compound & symmetry & method & assured electron density-of-states effective mass (HSE06) [m_e] & minimum direct CB1–CB2 splitting near the CBM (HSE06, up to 5 eV) [eV] \\
\hline
BiGaGe7O18 & P-1 & DFT-HSE06 & 0.33 & 0.27 \\